When lanthanum dititanate (space group No. 4) is calculated with r2SCAN, the rms displacement of O along the a axis at 298 K is 0.081 Å, the rms displacement of O along the b axis at 298 K is 0.086 Å and the √⟨u_c²⟩ of O at 298 K is 0.087 Å. We ran r2SCAN on PdRhO2 (space group R-3m) and found that its √⟨u_c²⟩ of Pd at 298 K is 0.057 Å, its u_rms of Pd perpendicular to c at 298 K is 0.085 Å, its √⟨u_c²⟩ of Rh at 298 K is 0.055 Å, its u_rms of Rh perpendicular to c at 298 K is 0.054 Å, its √⟨u_c²⟩ of O at 298 K is 0.062 Å and its u_rms of O perpendicular to c at 298 K is 0.069 Å. We ran r2SCAN on TiNi2Cu (space group Pmmn) and found that its rms displacement of Cu along the a axis at 298 K is 0.073 Å, its rms displacement of Cu along the b axis at 298 K is 0.067 Å and its √⟨u_c²⟩ of Cu at 298 K is 0.075 Å. When Bi2 Hf3 Pd4 Sb2 (space group No. 121) is calculated with r2SCAN, the √⟨u_c²⟩ of Hf at 298 K is 0.073 Å, the u_rms of Hf perpendicular to c at 298 K is 0.072 Å, the √⟨u_c²⟩ of Pd at 298 K is 0.079 Å, the u_rms of Pd perpendicular to c at 298 K is 0.079 Å, the √⟨u_c²⟩ of Bi at 298 K is 0.071 Å and the u_rms of Bi perpendicular to c at 298 K is 0.086 Å. When K1 Nd1 O3 Pd1 (space group No. 12) is calculated with r2SCAN, the rms displacement of K along the a axis at 298 K is 0.103 Å, the rms displacement of K along the b axis at 298 K is 0.125 Å, the √⟨u_c²⟩ of K at 298 K is 0.106 Å, the rms displacement of Nd along the a axis at 298 K is 0.062 Å, the rms displacement of Nd along the b axis at 298 K is 0.071 Å and the √⟨u_c²⟩ of Nd at 298 K is 0.091 Å. When K6CuSi2O8 (space group P-1) is calculated with r2SCAN, the rms displacement of Si along the a axis at 298 K is 0.098 Å, the rms displacement of Si along the b axis at 298 K is 0.097 Å, the √⟨u_c²⟩ of Si at 298 K is 0.084 Å, the rms displacement of O along the a axis at 298 K is 0.127 Å, the rms displacement of O along the b axis at 298 K is 0.123 Å and the √⟨u_c²⟩ of O at 298 K is 0.109 Å. When O11 Ti4 Y2 (space group No. 15) is calculated with r2SCAN, the rms displacement of O along the a axis at 298 K is 0.087 Å, the rms displacement of O along the b axis at 298 K is 0.079 Å and the √⟨u_c²⟩ of O at 298 K is 0.078 Å. When ZnSeO4 (space group Cmcm) is calculated with r2SCAN, the rms displacement of O along the a axis at 298 K is 0.097 Å, the rms displacement of O along the b axis at 298 K is 0.096 Å and the √⟨u_c²⟩ of O at 298 K is 0.097 Å. When Na3 Pa1 S6 Sn2 (space group No. 12) is calculated with r2SCAN, the rms displacement of Na along the a axis at 298 K is 0.167 Å, the rms displacement of Na along the b axis at 298 K is 0.158 Å, the √⟨u_c²⟩ of Na at 298 K is 0.155 Å, the rms displacement of Pa along the a axis at 298 K is 0.081 Å, the rms displacement of Pa along the b axis at 298 K is 0.082 Å and the √⟨u_c²⟩ of Pa at 298 K is 0.099 Å.